Calculated properties

compound; symmetry; theory; volume-normalized absorption cross section of a small nanosphere in water (400–700 nm) [μm²/μm³]; volume-normalized absorption cross section of a small nanosphere in water (700–1350 nm) [μm²/μm³]
Cu2Ga3Sr; #63; r²SCAN; 11; 3.3
RuSc2Zn; #225; r²SCAN; 16; 8.2
PdSnV6; #200; r²SCAN; 12; 3.4
Sc3ZnAl2; P4/mmm; r²SCAN; 15; 3.4